First-principles data

PBEsol gives MoRu2Ni (P4/mmm) a unit cell volume of 52.19 Å³ and a number of atoms in the cell of 4.
SevenNet-l3i5 (machine-learned potential) predicts that MgCdCu4O6 (Pmm2) has a unit cell volume of 136.2 Å³ and a number of formula units Z of 1.
PBEsol gives Ti2TaCu3 (P3m1) a unit-cell volume (6 atoms) of 86.62 Å³ and a volume per atom of 14.44 Å³.
SevenNet-0 (machine-learned potential) gives CaMgGe (F-43m) a volume of the conventional unit cell of 314.0 Å³, a number of formula units Z of 4 and a volume per atom of 26.16 Å³.
r2SCAN gives Ba4Ca2LaAgHf8O24 (Pm) a unit cell volume of 554.4 Å³ and a number of formula units Z of 1.
PBE predicts that pyrochlore La2Hf2O7 has a unit cell volume of 1271 Å³ and a number of atoms in the cell of 88.
PBEsol predicts that Sn (Cmcm) has a unit cell volume (24 atoms) of 904.0 Å³.
MACE-MPA-0 (machine-learned potential) predicts that Ba2TiNbO6 (P4/mmm) has a unit-cell volume (10 atoms) of 137.9 Å³.
PBEsol predicts that CuAl (Pm-3m) has a unit cell volume of 25.89 Å³ and a number of formula units Z of 1.
mBEEF gives La4S2TeSeH4 (C2/m) a conventional cell volume of 474.2 Å³ and a number of formula units Z of 2.
PET-MAD-S 1.6 (machine-learned potential) predicts that NaCaP (P4/nmm) has a unit cell volume of 137.4 Å³ and a number of formula units Z of 2.
HSE12s gives HfZr2C2 (C2/m) a cell volume of 153.1 Å³ and a number of atoms in the cell of 10.
PBEsol predicts that Mg2Hg2SeTe3 (P3m1) has a conventional cell volume of 260.0 Å³ and a number of formula units Z of 1.
PET-OMAD-S+D3(BJ) (machine-learned potential) gives Ga2AlAs3 (P3m1) a cell volume (6 atoms) of 132.6 Å³.
PBEsol predicts that Ga2Al2P3N (P3m1) has a volume of the conventional unit cell of 143.4 Å³ and a number of formula units Z of 1.
r2SCAN predicts that ScSb (Pm-3m) has a unit cell volume (Z = 1) of 47.64 Å³.